Within LDA, the (0 1 0) face of V₅Ir (Cmmm, No. 65) (12.5 Å slab) is found to have a D(E) averaged from about 0.2 eV below to about 0.2 eV above EF of 1.088 states/eV per atom.
Within r²SCAN, Sc₂SeI₄ (I4/mmm, No. 139) (keeping the Tl₂SeI₄ lattice) is found to have a D(E) averaged from about 0.2 eV below to about 0.2 eV above EF of 2.932 states/eV per atom.
Ca₂IrCuC (P4/mmm, No. 123) was studied in SOGGA, where its D(E) averaged from about 0.2 eV below to about 0.2 eV above EF equals 0.362 states/eV per atom.
Within mTASK, HfNb₃CN₂ (Imm2, No. 44) is found to have a D(E) averaged from about 0.2 eV below to about 0.2 eV above EF of 0.388 states/eV per atom.
Within HSE, YTiPt₄Al₂ (P6̄m2, No. 187) (keeping the YScPt₄Al₂ lattice) is found to have a D(E) averaged from about 0.2 eV below to about 0.2 eV above EF of 0.542 states/eV per atom.
ordered BaZn₂Al₀.₅Ga₀.₅In (Amm2, No. 38) was studied in GGA-PBEsol, where its D(E) averaged from about 0.2 eV below to about 0.2 eV above EF equals 0.411 states/eV per atom, its VRH shear modulus G equals 25.40 GPa, its aggregate Young's modulus Y (VRH) equals 65.36 GPa, its polycrystalline Poisson's ratio ν (Hill average) equals 0.286, its longitudinal sound speed in the polycrystalline material equals 3.705 km s⁻¹ and its shear sound speed (polycrystalline) equals 2.027 km s⁻¹.
Within r²SCAN, Mg₂Zr₂NiPdIn₂ (P4̄m2, No. 115) is found to have a D(E) averaged from about 0.2 eV below to about 0.2 eV above EF of 0.395 states/eV per atom.
Mn₃CoPtNi₅ (Pm, No. 6) was studied in GGA-PBEsol, where its D(E) averaged from about 0.2 eV below to about 0.2 eV above EF equals 1.129 states/eV per atom, its near-EF spin polarization equals 1.32 % and its maximum local spin moment equals 3.105 μ_B.
Within GGA-PBEsol, the (1 1 0) face of RhCu₅ (P4/mmm, No. 123) (7.3 Å slab) (remark: doubtful) is found to have a D(E) averaged from about 0.2 eV below to about 0.2 eV above EF of 0.841 states/eV per atom.
Within HSE, WGe2 (I4/mmm) (+1% uniaxial strain along [110]) is found to have a D(E) averaged from about 0.2 eV below to about 0.2 eV above EF of 0.102 states/eV per atom, an E_strain of 1.814 meV atom⁻¹ and a uniaxial stress (tension positive) of 3.970 GPa.
Ti₃TaMg₂C₂ (P3m1, No. 156) was studied in r²SCAN, where its D(E) averaged from about 0.2 eV below to about 0.2 eV above EF equals 0.696 states/eV per atom, its VRH shear modulus G equals 66.15 GPa, its aggregate Young's modulus Y (VRH) equals 165.3 GPa, its C11 equals 242.5 GPa, its C12 equals 42.11 GPa and its C13 equals 57.98 GPa.
Ti4Mn3Pd (P4/mmm) (+1.6% uniaxial strain along [110]) was studied in r²SCAN (remark: doubtful), where its D(E) averaged from about 0.2 eV below to about 0.2 eV above EF equals 0.721 states/eV per atom, its near-EF spin polarization equals -54.28 %, its maximum local spin moment equals 2.600 μ_B, its E_strain equals 2.063 meV atom⁻¹ and its uniaxial stress (tension positive) equals 2.743 GPa.
ZrTiNbN₃ (Imm2, No. 44) was studied in AM05, where its D(E) averaged from about 0.2 eV below to about 0.2 eV above EF equals 0.387 states/eV per atom.
Within PBEsol+SOC, the (112̄0) face of Li₃NdBi₂ (P3̄m1, No. 164) (4.7 Å slab) is found to have a D(E) averaged from about 0.2 eV below to about 0.2 eV above EF of 0.963 states/eV per atom, a maximum local spin moment of 3.091 μ_B and a largest orbital moment magnitude on any atom of 2.040 μ_B.
Within SCAN, aluminium (Pm3̄n, No. 223) (remark: doubtful) is found to have a D(E) averaged from about 0.2 eV below to about 0.2 eV above EF of 0.350 states/eV per atom.
Within MS-B86bl, D022 NbAl3 (I4/mmm) (-1.5% uniaxial strain along [100]) is found to have a D(E) averaged from about 0.2 eV below to about 0.2 eV above EF of 0.151 states/eV per atom, an average Fermi velocity of 2.927 10⁵ m/s, an E_strain of 2.483 meV atom⁻¹ and a uniaxial stress (tension positive) of -3.229 GPa.